| compound | space group | method | result |
|---|---|---|---|
| beta-NaGaO<sub>2</sub> | - | r²SCAN | bulk modulus 82 GPa |
| Ag3Sn5 | Pmmm | r²SCAN | cell parameter a 4.369 angstrom; b-axis lattice constant 4.520 angstrom; lattice constant c 9.453 angstrom; ρ<sub>calc</sub> 8.159 g/cc; ⟨d<sub>NN</sub>⟩ 3.093 angstrom |
| monoclinic YTi(PO<sub>4</sub>)<sub>2</sub> | C2 | r2SCAN+U | magnetization M 0.08 Bohr magnetons per atom |
| orthorhombic Y<sub>2</sub>Rh<sub>2</sub>Sb | Immm | r²SCAN | maximum ρλ over the transport axes 42.1 ×10⁻¹⁶ Ω m² |